First-principles data

C7H18Br2N4OPdS (space group P-1, No. 2) by r2SCAN+rVV10 => N 2p PDOS per atom integrated over occupied states 3.3, VBM-referenced center of mass of the occupied N 2p partial DOS -5.81 eV, H 1s PDOS per atom integrated over occupied states 0.6, VBM-referenced center of mass of the occupied H 1s partial DOS -5.76 eV, Pd 4d PDOS per atom integrated over occupied states 8.8, VBM-referenced center of mass of the occupied Pd 4d partial DOS -2.02 eV